Calculated properties

With r2SCAN+rVV10, we obtain for Cd1 Mg2 Se3 (Cmc2_1) a modulus of elasticity in shear of 16 GPa and a Young's modulus of 43 GPa.
With r²SCAN, we obtain for Ru1 Sc1 Zr2 (Immm) a mean Bader charge on scandium atoms of 1.42 e, a mean Bader charge on zirconium atoms of 0.47 e and a mean Bader charge on ruthenium atoms of -2.35 e.